Simulation summary

At the r2SCAN level, Ag5Au6Ga (Cmmm) shows a theoretical band gap of 0.00 eV.
According to r2SCAN+rVV10, RuSe2Br6 (C2/m) has an E_hull of 47 meV per atom, a cohesion energy of 2.56 eV/atom and a volumetric mass density of 4.80 g/cm^3.